DFT results

trigonal ScGa₄AlN₆ (No. 156) by DFT (PBEsol) → unit-cell volume 140.2 Å³, number of formula units Z 1, volume per atom 11.68 Å³
tetragonal HfZrC₂ (No. 123) by DFT (PBEsol) → unit-cell volume 49.89 Å³, number of formula units Z 1
BeSn2N2 (P21) by r2SCAN+rVV10 → unit-cell volume (Z = 16) 1132 Å³
trigonal BaV₂F₆ (No. 162) by r2SCAN+D3(BJ)-ATM (remark: not the ground state) → unit-cell volume (Z = 1) 144.7 Å³, volume per atom 16.08 Å³
orthorhombic CaO₃ (No. 25) by DFT (PBEsol) → unit-cell volume 42.73 Å³, number of formula units Z 1, volume per atom 10.68 Å³
tetragonal CdHg₄Se₅ (No. 82) by DFT (r2SCAN) → unit-cell volume 588.3 Å³, number of formula units Z 2
Tl2NbIO6 (R3m) by DFT (PBEsol) → unit-cell volume (hexagonal axes) 459.0 Å³, number of formula units Z 3
monoclinic Sr₅Ga₆O₁₄ (No. 14) by hybrid DFT (HSE06) → unit-cell volume (Z = 2) 731.5 Å³
tetragonal AgAlTe₂ (No. 122) by PET-OMAD-S+D3(BJ) (machine-learned potential) → unit-cell volume 462.8 Å³, number of atoms in the cell 16
C13H11N3O2Os (P-1) by r2SCAN+rVV10 → unit-cell volume 591.0 Å³, number of formula units Z 2
monoclinic InI₃ (No. 12) by DFT (r2SCAN) → unit-cell volume 674.2 Å³, number of atoms in the cell 16, volume per atom 42.14 Å³
cubic Mo (No. 229) by optB86b-vdW → unit-cell volume 31.12 Å³, number of atoms in the cell 2
Cs2GdInSe4 (I-42m) by r2SCAN+rVV10 → unit-cell volume (16 atoms) 536.6 Å³
hexagonal KS (No. 189) by DFT (PBEsol) → unit-cell volume (12 atoms) 354.8 Å³
trigonal CeThO₄ (No. 164) by r2SCAN+rVV10 → unit-cell volume (Z = 5) 417.0 Å³
triclinic Mg₃ZnSn₂Si₂O₁₂ (No. 1) by SevenNet-l3i5+D3(BJ) (machine-learned potential) → unit-cell volume 225.7 Å³, number of formula units Z 1
Pt3Si (C2/m) by DFT (r2SCAN) → unit-cell volume (Z = 4) 238.2 Å³, volume per atom 14.89 Å³
monoclinic BaSrCaAg₃O₆ (No. 8) by r2SCAN-L → unit-cell volume 365.1 Å³, number of formula units Z 2
rhombohedral Co₃PtAl₄ (No. 146) by DFT (PBEsol) → unit-cell volume (hexagonal axes, Z = 3) 299.8 Å³
YBiTe (P4/nmm) by vdW-DF-cx → unit-cell volume (Z = 2) 175.0 Å³, volume per atom 29.17 Å³
rhombohedral Lu₃Te₂SeH₃ (No. 155) by DFT (PBEsol) → unit-cell volume (hexagonal axes, Z = 3) 452.8 Å³
rock-salt NbC by PET-MAD-S 1.6 (machine-learned potential) → unit-cell volume (8 atoms) 91.14 Å³
InCl3 (C2/m) by r2SCAN+D3 → unit-cell volume 426.1 Å³, number of atoms in the cell 16, volume per atom 26.63 Å³
tetragonal YAu₂ (No. 139) by rev-vdW-DF2 → unit-cell volume 124.6 Å³, number of formula units Z 2
monoclinic PrSiS₃ (No. 14) by DFT (r2SCAN) → unit-cell volume (Z = 4) 458.6 Å³
rhombohedral Ta₂Te₃ (No. 166) by r2SCAN+rVV10 → unit-cell volume (hexagonal axes) 368.6 Å³, number of atoms in the cell 15, volume per atom 24.57 Å³
hexagonal YMg₅ (No. 189) by DFT (r2SCAN) → unit-cell volume 146.9 Å³, number of formula units Z 1
monoclinic SrBi₂O₄ (No. 12) by MACE-MPA-0+D3(BJ) (machine-learned potential) → unit-cell volume (28 atoms) 513.1 Å³
trigonal InGa₅As₃P₃ (No. 156) by PET-OMat-S+D3(BJ) (machine-learned potential) → unit-cell volume 268.8 Å³, number of formula units Z 1, volume per atom 22.40 Å³
tetragonal TiRh₂Al₃ (No. 123) by DFT (r2SCAN) → unit-cell volume 85.14 Å³, number of formula units Z 1
AgCu (Pm-3m) by DFT (r2SCAN) → unit-cell volume 28.76 Å³, number of atoms in the cell 2, volume per atom 14.38 Å³
PtIr3GeSi3 (Pm) by MACE-MPA-0 (machine-learned potential) → unit-cell volume (8 atoms) 120.3 Å³, volume per atom 15.03 Å³